Simulation summary

DFT (r2SCAN) predicts that La4Pd2Ga5 in P2/m, monoclinic has an energy above the convex hull of 177 meV atom⁻¹, a crystal binding energy relative to isolated atoms of 4.13 eV per atom, an electronic DOS g(EF) of 0.67 per eV per atom, a bare Sommerfeld coefficient of 17.3 mJ/(mol K²) and a mass density of 6.99 g/cm3.
DFT (r2SCAN) predicts that RuRh in P-3m1, trigonal has an energy above the convex hull of 0.0 meV atom⁻¹, a crystal binding energy relative to isolated atoms of 5.88 eV per atom, an electronic DOS g(EF) of 1.02 per eV per atom, a bare Sommerfeld coefficient of 4.82 mJ/(mol K²) and a mass density of 12.43 g/cm3.
DFT (r2SCAN) predicts that LaMg3Rh in P2_1/m, monoclinic has an energy above the convex hull of 24 meV atom⁻¹, a crystal binding energy relative to isolated atoms of 3.27 eV per atom, an electronic DOS g(EF) of 0.45 per eV per atom, a bare Sommerfeld coefficient of 5.35 mJ/(mol K²) and a mass density of 4.48 g/cm3.
r2SCAN+rVV10 predicts that RuOI2 in Immm, orthorhombic has an energy above the convex hull of 52 meV atom⁻¹, a crystal binding energy relative to isolated atoms of 3.60 eV per atom, an electronic DOS g(EF) of 0.11 per eV per atom, a bare Sommerfeld coefficient of 1.08 mJ/(mol K²), a mass density of 6.30 g/cm3 and a ΔEf with SOC of -0.481 eV per atom.
DFT (r2SCAN) gives Sr2PdPtSn4 in Amm2, orthorhombic an energy above the convex hull of 17 meV atom⁻¹, a crystal binding energy relative to isolated atoms of 4.05 eV per atom, an electronic DOS g(EF) of 0.32 per eV per atom, a bare Sommerfeld coefficient of 5.92 mJ/(mol K²), a mass density of 7.79 g/cm3 and a ΔEf with SOC of -0.736 eV per atom.
r2SCAN+rVV10 gives RbKPb2Bi2 in Imm2, orthorhombic an energy above the convex hull of 8 meV atom⁻¹, a crystal binding energy relative to isolated atoms of 2.54 eV per atom, an electronic DOS g(EF) of 0.20 per eV per atom, a bare Sommerfeld coefficient of 2.76 mJ/(mol K²), a mass density of 7.24 g/cm3 and a ΔEf with SOC of -0.375 eV per atom.
DFT (r2SCAN) gives Mg4GaSi3 in Pmm2, orthorhombic an energy above the convex hull of 109 meV atom⁻¹, a crystal binding energy relative to isolated atoms of 3.01 eV per atom, an electronic DOS g(EF) of 0.33 per eV per atom, a bare Sommerfeld coefficient of 6.16 mJ/(mol K²) and a mass density of 2.76 g/cm3.
DFT (r2SCAN) gives Pd2Zn2In in P4/mbm an energy above the convex hull of 90 meV atom⁻¹, a crystal binding energy relative to isolated atoms of 3.14 eV per atom, an electronic DOS g(EF) of 0.32 per eV per atom, a bare Sommerfeld coefficient of 3.70 mJ/(mol K²) and a mass density of 9.74 g/cm3.
r2SCAN+U gives Ni4Pd2O9 in P-3c1, trigonal an energy above the convex hull of 40 meV atom⁻¹, an electronic DOS g(EF) of 0.24 per eV per atom, a bare Sommerfeld coefficient of 8.7 mJ/(mol K²) and a mass density of 6.63 g/cm3.
DFT (r2SCAN) predicts that Ni5Ge in Cmme, orthorhombic has an energy above the convex hull of 41 meV atom⁻¹, a crystal binding energy relative to isolated atoms of 4.65 eV per atom, an electronic DOS g(EF) of 0.95 per eV per atom, a bare Sommerfeld coefficient of 13.38 mJ/(mol K²) and a mass density of 9.32 g/cm3.
r2SCAN+rVV10 predicts that CaAsI in P2_1/m, monoclinic has an energy above the convex hull of 13 meV atom⁻¹, a crystal binding energy relative to isolated atoms of 3.61 eV per atom, an electronic DOS g(EF) of 0.06 per eV per atom, a bare Sommerfeld coefficient of 0.45 mJ/(mol K²), a mass density of 4.63 g/cm3 and a ΔEf with SOC of -1.356 eV per atom.
DFT (r2SCAN) predicts that YCo3Sn2 in P6/mmm has an energy above the convex hull of 280 meV atom⁻¹, a crystal binding energy relative to isolated atoms of 4.18 eV per atom, an electronic DOS g(EF) of 0.58 per eV per atom, a bare Sommerfeld coefficient of 8.22 mJ/(mol K²), a mass density of 7.94 g/cm3 and a ΔEf with SOC of -0.040 eV per atom.
DFT (r2SCAN) predicts that CsHgZnF6 in Imma, orthorhombic has an energy above the convex hull of 18 meV atom⁻¹, a crystal binding energy relative to isolated atoms of 3.01 eV per atom, an electronic DOS g(EF) of 0.28 per eV per atom, a bare Sommerfeld coefficient of 5.85 mJ/(mol K²), a mass density of 5.40 g/cm3 and a ΔEf with SOC of -2.136 eV per atom.
r2SCAN+rVV10 gives Na2Pa2ZrSe6 in C2/m, monoclinic an energy above the convex hull of 68 meV atom⁻¹, a crystal binding energy relative to isolated atoms of 5.00 eV per atom, an electronic DOS g(EF) of 0.54 per eV per atom, a bare Sommerfeld coefficient of 14.0 mJ/(mol K²), a mass density of 6.12 g/cm3 and a ΔEf with SOC of -1.533 eV per atom.
DFT (r2SCAN) gives Hf4Zn2CN in P-3m1, trigonal an energy above the convex hull of 116 meV atom⁻¹, a crystal binding energy relative to isolated atoms of 5.92 eV per atom, an electronic DOS g(EF) of 0.44 per eV per atom, a bare Sommerfeld coefficient of 8.32 mJ/(mol K²), a mass density of 11.36 g/cm3 and a ΔEf with SOC of -0.822 eV per atom.
r2SCAN+rVV10 predicts that BaSbSe3 in P2_1/c, monoclinic has an energy above the convex hull of 106 meV atom⁻¹, a crystal binding energy relative to isolated atoms of 3.68 eV per atom, an electronic DOS g(EF) of 0.06 per eV per atom, a bare Sommerfeld coefficient of 0.65 mJ/(mol K²), a mass density of 5.43 g/cm3 and a ΔEf with SOC of -1.055 eV per atom.
DFT (r2SCAN) gives Zr6AuSn in Pm-3 an energy above the convex hull of 0.0 meV atom⁻¹, a crystal binding energy relative to isolated atoms of 5.51 eV per atom, an electronic DOS g(EF) of 0.43 per eV per atom, a bare Sommerfeld coefficient of 8.00 mJ/(mol K²), a mass density of 8.32 g/cm3 and a ΔEf with SOC of -0.420 eV per atom.
DFT (r2SCAN) gives Cu3MnCr8Se16 in R3m an energy above the convex hull of 2 meV atom⁻¹, a crystal binding energy relative to isolated atoms of 3.73 eV per atom, an electronic DOS g(EF) of 0.34 per eV per atom, a bare Sommerfeld coefficient of 22.1 mJ/(mol K²) and a mass density of 5.61 g/cm3.
In the lab, Ag2SnSe3 (cubic) shows a density of 7.05 g/cm³ (synthesized at 6.5 GPa and 1000 C, X-ray density). r2SCAN+rVV10 predicts that Ag2SnSe3 in Imm2, orthorhombic has an energy above the convex hull of 34 meV atom⁻¹, a crystal binding energy relative to isolated atoms of 3.24 eV per atom, an electronic DOS g(EF) of 0.03 per eV per atom, a bare Sommerfeld coefficient of 0.42 mJ/(mol K²), a mass density of 5.79 g/cm3 and a ΔEf with SOC of -0.248 eV per atom.
DFT (r2SCAN) gives Y3TaB7 in Cmcm, orthorhombic an energy above the convex hull of 26 meV atom⁻¹, a crystal binding energy relative to isolated atoms of 6.45 eV per atom, an electronic DOS g(EF) of 0.30 per eV per atom, a bare Sommerfeld coefficient of 7.7 mJ/(mol K²), a mass density of 6.44 g/cm3 and a ΔEf with SOC of -0.661 eV per atom.
DFT (r2SCAN) gives Y2RuGa2 in C2/m, monoclinic an energy above the convex hull of 12 meV atom⁻¹, a crystal binding energy relative to isolated atoms of 4.70 eV per atom, an electronic DOS g(EF) of 0.66 per eV per atom, a bare Sommerfeld coefficient of 7.75 mJ/(mol K²) and a mass density of 6.60 g/cm3.
DFT (r2SCAN) predicts that Y2Au4In3 in P-3m1, trigonal has an energy above the convex hull of 74 meV atom⁻¹, a crystal binding energy relative to isolated atoms of 3.87 eV per atom, an electronic DOS g(EF) of 0.37 per eV per atom, a bare Sommerfeld coefficient of 7.92 mJ/(mol K²), a mass density of 11.15 g/cm3 and a ΔEf with SOC of -0.642 eV per atom.
DFT (r2SCAN) predicts that Y3AuGa3Ge2 in P-62m, hexagonal has an energy above the convex hull of 67 meV atom⁻¹, a crystal binding energy relative to isolated atoms of 4.31 eV per atom, an electronic DOS g(EF) of 0.47 per eV per atom, a bare Sommerfeld coefficient of 9.99 mJ/(mol K²), a mass density of 7.40 g/cm3 and a ΔEf with SOC of -0.753 eV per atom.
DFT (r2SCAN) predicts that Sc4C2As in Cmcm, orthorhombic has an energy above the convex hull of 0.0 meV atom⁻¹, a crystal binding energy relative to isolated atoms of 5.83 eV per atom, an electronic DOS g(EF) of 0.17 per eV per atom, a bare Sommerfeld coefficient of 2.73 mJ/(mol K²) and a mass density of 4.10 g/cm3.